Compound  Space group  System  Method  Remark  Result
ErTeI  Pmmn  -  r²SCAN+rVV10  -  volumetric mass density 6.31 g/cm^3; E_hull (compound itself excluded from the hull) 4 meV/atom
Ba2Ag(BO3)2  C2/m, monoclinic  -  r²SCAN  -  second-order elastic constant C46 -3.2 GPa
C13H13ClN2O  P-1, triclinic  -  r²SCAN+rVV10  -  V/N 9.4 Å³/atom
Er3Ir3Ga8  Immm  -  r²SCAN  -  Im ε_inter at ħω = 0.5 eV 58; Im ε_inter at ħω = 0.75 eV 33; Im ε_inter at ħω = 1 eV 34; Im ε_inter at ħω = 1.25 eV 26; Im ε_inter at ħω = 1.5 eV 19; Im ε_inter at ħω = 2 eV 20
hexagonal Ti3Se4(10-10) on top of rhombohedral Ga7Te10(01-12)  -  -  r²SCAN+rVV10  -  minimum distance across the interface d_min 2.46 angstrom; interface dipole -0.91 eV
La3Pt4Ga4 intermetallic  Immm, orthorhombic  (001) facet, half a plane of LaPt2 termination above La  r²SCAN  -  surface relaxation Δz of the outer La atoms (relative to the slab center, outward positive) -0.23 angstrom; surface relaxation Δz of the outer Pt atoms (relative to the slab center, outward positive) -0.28 angstrom
Ti8Ta2Rh intermetallic  C2/m, monoclinic  -  r²SCAN  -  calculated band gap including spin-orbit coupling 0.00 eV
bismuth magnesium oxide Bi2MgO4  C2/m, monoclinic  substitutional nickel on the magnesium site  r²SCAN with HSE06 band edges  -  unpaired-electron count n_unp at a net charge of +2 0.00; unpaired-electron count n_unp at a net charge of +1 1; unpaired-electron count n_unp at a net charge of 0 2
ZrPdCu  P4/nmm  -  r²SCAN+rVV10  -  modulus of elasticity in shear 52 GPa; modulus of elasticity in tension 141 GPa
amorphous Si2N2O  -  Re on Si's site  HSE06  this method missed its lab check in oxides; a learned potential made the glass; only 3 of 6 sites gave a value  standard deviation over sites of the vertical charge transition level above the VBM, charge +2 to +1 0.31 eV
barium strontium titanium nitride BaSrTi2N4  I-4, tetragonal  -  r²SCAN  -  V/N 16.3 Å³/atom
UAuCu4 intermetallic  F-43m, cubic  -  PBEsol  not the ground state; doubtful  DOS near EF (about ±0.2 eV) 1.835 states/eV per atom
AgIrVO6  P-31c  -  r²SCAN  -  O 2p PDOS per atom integrated over occupied states 4.8; EF-referenced center of mass of the occupied O 2p partial DOS -4.08 eV
FeRh5Ir2  I4/mmm  -  r²SCAN  -  largest local spin moment inside an integration sphere 3.39 μ_B
hexagonal Ti2AlN(0001) on top of trigonal GaAsO4(01-12)  -  -  r²SCAN+rVV10  -  minimum distance across the interface d_min 1.97 angstrom
yttrium chromium oxide Y2CrO5  Pnma, orthorhombic  -  r²SCAN+U  -  largest local spin moment inside an integration sphere 1.57 μ_B; stabilization energy of the best altermagnetic state over the best competing magnetic state -0.5 meV per magnetic atom
Zr11Ni4Zn9 intermetallic  Cmmm, orthorhombic  -  r²SCAN  -  main component Vzz of the EFG tensor at Ni 5.23 ×10²¹ V/m²; EFG asymmetry parameter η at the Ni site 0.63; Ni quadrupolar coupling constant CQ (absolute value) 20.5 MHz; position of the highest-frequency peak in the nickel NQR spectrum 10.9 MHz
MgHg3S4  R3m  -  PET-OMAD-S (machine-learned potential)  -  K0 58 GPa
ilmenite-type ZnTiO3  R-3  -0.5% uniaxial strain along [0001]  HSE06  -  V/N 10.3 Å³/atom
CaZn2PI3  Pm, monoclinic  -  r²SCAN  -  lowest zone-center optical phonon frequency (negative if imaginary) 24.96 cm⁻¹
SrZnOTe  Cmc2_1, orthorhombic  -  r²SCAN  -  conduction-band effective mass 0.22 m₀
TaNbMoRh  P4mm  -  r²SCAN  -  Nb quadrupolar coupling constant CQ (absolute value) 10.7 MHz; position of the highest-frequency peak in the niobium NQR spectrum 1.79 MHz; main component Vzz of the EFG tensor at Mo 5.55 ×10²¹ V/m²; EFG asymmetry parameter η at the Mo site 0.00; Mo quadrupolar coupling constant CQ (absolute value) 2.95 MHz; position of the highest-frequency peak in the molybdenum NQR spectrum 0.886 MHz
Tb8CoGa3 intermetallic  P6_3mc, hexagonal  -  r²SCAN  -  V/N 25.1 Å³/atom
Pt4GaAl3 intermetallic  R3, rhombohedral  -  r²SCAN  -  ε′(633 nm) 3.3; imaginary part of the dielectric constant at a wavelength of 633 nm 18
cesium hexafluoroiridate(IV)  Fm-3m, cubic  -  TM  -  net spin moment 0.11 μ_B/atom
silicon-tellurium glass (44 at.% Si and 56 at.% Te)  -  -  r²SCAN+rVV10  a learned potential made the glass; this method failed its lab check; its conductivities tend to be low  κAF(600 K) 0.132 W/m·K
SiSe2  Cmc21  -  r²SCAN+rVV10  -  layer thickness between outermost atomic planes 4.71 angstrom; layer-to-layer distance in the crystal 7.14 angstrom; shortest interlayer contact 3.69 angstrom
thorium ruthenium antimonide Th4Ru7Sb6  Im-3m, cubic  -  r²SCAN+rVV10  -  K0 157 GPa
lithium strontium iron nitride LiSr2Fe2N3  C2/c, monoclinic  (010) facet, 2 Sr termination above N  r²SCAN  -  depth of empty surface states below the conduction band minimum 0.39 eV; isotropic part of the surface stress tensor (positive for tension) 0.7 N/m
calcium silver gallium germanide Ca2Ag3GaGe4  P-4m2, tetragonal  -  r²SCAN  -  average QTAIM charge of Ca 1.44 e; average QTAIM charge of Ag -0.45 e; average QTAIM charge of Ga 0.20 e; average QTAIM charge of Ge -0.43 e
Sr2SiB2O7  P-421m  -  r²SCAN  -  net spin moment 0.00 μ_B/atom
ScHf2Ir3 intermetallic  P4/mmm, tetragonal  -  r²SCAN  -  main component Vzz of the EFG tensor at Sc -0.88 ×10²¹ V/m²; EFG asymmetry parameter η at the Sc site 0.00; Sc quadrupolar coupling constant CQ (absolute value) 4.67 MHz; position of the highest-frequency peak in the scandium NQR spectrum 1.00 MHz; EFG asymmetry parameter η at the Hf site 0.00